| Compound | Symmetry | Theory | Result |
|---|---|---|---|
| ZrCu₂Ga | Fm-3m, No. 225 | LDA | unit cell volume (Z = 4) 225.4 Å³ |
| Ba3SrNi4F16 | Cm | PBE+U | unit cell volume 713.8 Å³; number of formula units Z 2 |
| VNbC2 | P-6m2 | PBEsol | unit cell volume (Z = 2) 80.77 Å³ |
| HfCu₇Al₅ | Imm2, No. 44 | r2SCAN | unit cell volume 350.0 Å³; number of formula units Z 2 |
| RuNi₂Sn | Fm-3m, No. 225 | PBEsol | unit cell volume (16 atoms) 213.0 Å³ |
| ScTlSe₂ | R-3m, No. 166 | PET-OMat-S (machine-learned potential) | unit cell volume (hexagonal axes, 12 atoms) 319.1 Å³ |
| CuTiF6 | I4/m | SevenNet-l3i5 (machine-learned potential) | unit cell volume 239.0 Å³; number of atoms in the cell 16 |
| Ba2In7Ga | P-4m2 | r2SCAN | unit cell volume (10 atoms) 294.7 Å³ |